Calculated properties

Within r2SCAN, from the optical spectrum, Mg$_{5}$Hg$_{3}$Ga$_{2}$ in P4/mmm is found to have a plasma frequency of the Drude term of 9.22 eV.

hafnium diarsenide in Pnma was studied in r2SCAN+rVV10, from the optical spectrum, where its plasma frequency of the Drude term equals 1.63 eV.

ThTc$_{3}$C in Pm-3m (wavelength: 633, thickness: 10) was studied in PBEsol, from the optical spectrum, where its plasma frequency of the Drude term equals 5.78 eV.

Within r2SCAN, from the optical spectrum, cubic Laves phase HfZn$_{2}$ is found to have a plasma frequency of the Drude term of 4.32 eV.

Ta$_{2}$Nb$_{3}$ in Fmmm (wavelength: 827, thickness: 10) was studied in r2SCAN, from the optical spectrum, where its plasma frequency of the Drude term equals 8.08 eV.

PtAlSi in Pnma was studied in r2SCAN, from the optical spectrum, where its plasma frequency of the Drude term equals 5.86 eV.

Within r2SCAN, from the optical spectrum, ScIr$_{3}$C in Pm-3m is found to have a plasma frequency of the Drude term of 2.14 eV.

Within r2SCAN+rVV10, from the optical spectrum, NbSe3 in Immm is found to have a plasma frequency of the Drude term of 4.56 eV. When NbSe3 (P21/m) is measured, the plasma energy is 1.15 eV (along chain direction).